DFT results

AgCuNi2O4 (P-6m2)
functional: AM05+SOC
remark: another spin order may be lower
magnetic moment per formula unit: 1.54 μB

Ba2Hg3Ni7O14 (C2/m, no. 12)
functional: DFT (r2SCAN)
remark: another spin order may be lower
magnetic moment per formula unit: 3.69 μB

SrSi(PO4)2 (C2/m)
functional: DFT (r2SCAN)
magnetic moment per formula unit: 0.00 μB

corundum-type vanadium(III) oxide
functional: DFT (r2SCAN)
remark: in its own antiferromagnetic order
magnetic moment per formula unit: 0.00 μB

NaSi2P3 (C2/c, no. 15)
functional: DFT (r2SCAN)
magnetic moment per formula unit: 0.00 μB

beta-diniobium carbide
functional: r2SCAN+rVV10
magnetic moment per formula unit: 0.00 μB

CsMo3Br3Cl4 (P-31c, no. 163)
functional: r2SCAN+U+rVV10
magnetic moment per formula unit: 0.00 μB

CsCa3O (P4mm, no. 99)
functional: DFT (PBEsol)
magnetic moment per formula unit: 0.00 μB

Mg2HgTe3 (Cc, no. 9)
functional: hybrid DFT (HSE06)
magnetic moment per formula unit: 0.00 μB

Sb2S2BrCl (Pmn21)
functional: HSE06+D3
magnetic moment per formula unit: 0.00 μB

Hf5NbSi4 (P4/m, no. 83)
functional: DFT (r2SCAN)
magnetic moment per formula unit: 0.00 μB

La2Pt (Pnnm, no. 58)
functional: DFT (r2SCAN)
magnetic moment per formula unit: 0.00 μB

ScP3O8F2 (C2, no. 5)
functional: DFT (r2SCAN)
magnetic moment per formula unit: 0.00 μB

CoFe (Cmmm)
functional: DFT (PBEsol)
magnetic moment per formula unit: 4.28 μB

WAl12 (Im-3, no. 204)
functional: DFT (PBEsol)
magnetic moment per formula unit: 0.00 μB

MnRh2Pb4 (P4/mmm, no. 123)
functional: DFT (PBEsol)
remark: not the ground state
magnetic moment per formula unit: 0.00 μB

PbCl2 (Fm-3m)
functional: DFT (r2SCAN)
magnetic moment per formula unit: 0.00 μB

FeCo2Pt4Ni (P2/m, no. 10)
functional: vdW-DF2
remark: another spin order may be lower
magnetic moment per formula unit: 8.26 μB

Ba4In2N (I41/amd)
functional: DFT (r2SCAN)
remark: the magnetic order is undecided
magnetic moment per formula unit: 0.78 μB

lutetium oxyhydroxide (Pca21, no. 29)
functional: hybrid DFT (HSE06)
magnetic moment per formula unit: 0.00 μB

RaVF6 (C2/m, no. 12)
functional: r2SCAN+U
magnetic moment per formula unit: 1.00 μB

RbBe2CN3 (C2, no. 5)
functional: r2SCAN+rVV10
magnetic moment per formula unit: 0.00 μB

Cr2Zr2C3Si (P3m1, no. 156)
functional: DFT-LDA
remark: another spin order may be lower
magnetic moment per formula unit: 1.25 μB

ScRh3 (Pm-3m)
functional: RPBE
magnetic moment per formula unit: 0.00 μB

LiTaO2 (Cm)
functional: r2SCANh
magnetic moment per formula unit: 0.00 μB

NH4HPCl3 (P21, no. 4)
functional: r2SCAN+D4
magnetic moment per formula unit: 0.00 μB

MgIn10Se10S6 (R3m, no. 160)
functional: DFT (r2SCAN)
magnetic moment per formula unit: 0.00 μB

CaMnSiO4 (Cmcm)
functional: r2SCAN+U
magnetic moment per formula unit: 0.00 μB

BiSiTe3 (R-3, no. 148)
functional: HSE06+D3
magnetic moment per formula unit: 0.00 μB

In4GaAl3Te8I4Br4 (P3m1, no. 156)
functional: r2SCAN+rVV10
magnetic moment per formula unit: 0.00 μB

SnV2O5 (Cmcm, no. 63)
functional: r2SCAN+U
magnetic moment per formula unit: 0.00 μB

ZnGa3Ge2As3Te (P-3m1)
functional: DFT (r2SCAN)
magnetic moment per formula unit: 0.00 μB